Computed values

Compound  Functional  Remark  Static dielectric constant
amorphous Si52La35Al13 oxide  r2SCAN  a learned potential made the glass  11.3
amorphous 77.3In2O3–18.2WO3–4.5Al2O3 (mol%)  r2SCAN  a learned potential made the glass  16.469
amorphous 69.4SiO2–17.6K2O–12.9MgO (mol%)  r2SCAN  a learned potential made the glass  6.05
amorphous Si32Ge25Se43  r2SCAN  a learned potential made the glass  12.020
amorphous Si86La14 oxynitride with 62% N  r2SCAN  a learned potential made the glass  10.182
amorphous 77.6SiO2–9.3Al2O3–13.1GeO2 (mol%)  r2SCAN  a learned potential made the glass  4.25
amorphous 48.3Ta2O5–21.2Nb2O5–30.5TiO2 (mol%)  r2SCAN  a learned potential made the glass  21.582
amorphous Sb39Se40Te21  r2SCAN+rVV10  a learned potential made the glass  42.1
amorphous Si69B31 oxynitride with 34% N  r2SCAN  a learned potential made the glass  4.553